DFT results

- Hf₂B₃ (Cmcm, #63), Niᵢ center: r²SCAN change in total magnetic moment of the cell on adding one Ni atom 0.00 μB